Simulation summary

At the DFT-r2SCAN level, Sr2Pt4Zn3In (space group P-4m2, tetragonal) shows an electric field gradient Vzz at Sr of 1.47 ×10²¹ V/m², a (Vxx − Vyy)/Vzz at the Sr site of 0.73, an absolute value of the nuclear quadrupole coupling constant of strontium of 10.8 MHz, a highest zero-field quadrupole resonance frequency of the Sr nuclei of 1.73 MHz, an electric field gradient Vzz at In of -0.90 ×10²¹ V/m² and a (Vxx − Vyy)/Vzz at the In site of 0.00.
At the BSE on r²SCAN level, SO2 (space group Aea2, orthorhombic) shows a X-ray linear dichroism (XLD) at the sulfur K edge of 0.88 Mb and a BSE core-exciton binding energy of the first S K-edge peak of 5.9 eV.